DFT results

| compound | symmetry | theory | remark | magnetic moment [μB per formula unit] |
|---|---|---|---|---|
| orthorhombic Sr₃Ni₄As₄ | Immm | DFT (r2SCAN) | - | 0.00 |
| orthorhombic VCo₅ | Cmmm | DFT (r2SCAN) | - | 6.43 |
| orthorhombic Cr₂AsSb | Pmn2₁ | DFT-PBEsol | another spin order may be lower | 4.81 |
| hexagonal VZnGa | P6₃/mmc | hybrid DFT (HSE06) | another spin order may be lower | 2.41 |
| Ni2Zn2B | C2/m | DFT (r2SCAN) | - | 0.00 |
| Ge2MoO5 | P21/c | r2SCAN+rVV10 | - | 0.00 |
| monoclinic FeTaO₄ | C2/m | r2SCAN+U | - | 0.00 |
| monoclinic LuAlB₂O₆ | C2/c | DFT-PBE | - | 0.00 |
| cubic LaMn₃N | Pm3̄m | DFT (r2SCAN) | - | 9.17 |
| B2 CoFe | Pm3̄m | WC | - | 4.48 |
| monoclinic Na₃Li₂UO₆ | C2/m | DFT (r2SCAN) | - | 1.00 |
| monoclinic V₆C₅ | C2/m | DFT (r2SCAN) | - | 0.00 |